Sc₆IrGa₅ in Cmmm
functional: DFT (r2SCAN)
bulk modulus: 95 GPa